{"formula": "non-crystalline Ge₀.₄Te₀.₄₃S₀.₁₇", "xc": "r²SCAN+rVV10", "remark": "a learned potential made the glass", "material density [g cm⁻³]": 4.88}
{"formula": "NiSr₂AsO₆", "sg": "Fm3̄m, cubic", "xc": "r²SCAN+U", "D_calc [g cm⁻³]": 5.81}